First-principles data

HSE predicts that Al at an interstitial site (Alᵢ) in 4H-CSi (P6₃mc, No. 186) (remark: further charges may be stable) has a charge-state transition level (+/0) under the CBM of 0.05 eV.